DFT results

Task: estimate the r2SCAN result for Zr₃GeN [Cmcm].
Answer: total spin moment 0.00 μB per formula unit

Q: What does r²SCAN+rVV10 give for Rb₂ReI₂Cl₄ [I4/m]?
A: The total spin moment is 0.00 μB per formula unit.

Task: estimate the r2SCAN result for Sc₃Si₂S [Pmma] (remark: the magnetic order is undecided).
Answer: total spin moment 0.41 μB per formula unit

Task: estimate the HSE06 result for intermetallic CoPd₄Zn [P4/mmm] (remark: another spin order may be lower).
Answer: total spin moment 2.90 μB per formula unit